Calculated properties

Y5B (space group Cmcm) was studied in r2SCAN meta-GGA, where its volume of the unit cell equals 1367 Å³ and its number of atoms in the cell equals 48.

Mg3Pd2In (space group P4/mmm) was studied in MACE-MPA-0 (machine-learned potential), where its volume of the unit cell equals 110.2 Å³ and its number of formula units Z equals 1.

Ta2O5 (space group I4/mmm) was studied in DFT (PBE), where its volume of the unit cell (14 atoms) equals 263.4 Å³ and its volume per atom equals 18.81 Å³.

CSe2 (space group Cmce) was studied in BEEF-vdW, where its volume of the unit cell (12 atoms) equals 447.0 Å³.

Within MEAM (force field), Cr3FeCo4 (space group Fmm2) is found to have a volume of the unit cell of 363.8 Å³ and a number of formula units Z of 4.

V7Pt (space group Im-3m) was studied in r2SCAN+SOC, where its volume of the unit cell equals 213.3 Å³, its number of atoms in the cell equals 16 and its volume per atom equals 13.33 Å³.

Within r2SCAN+D4, cubic TlI is found to have a volume of the unit cell of 76.52 Å³ and a number of atoms in the cell of 2.

ScInGaCoO6 (space group R3) was studied in HSE06 hybrid DFT, where its volume of the unit cell (hexagonal axes) equals 314.6 Å³, its number of atoms in the cell equals 30 and its volume per atom equals 10.49 Å³.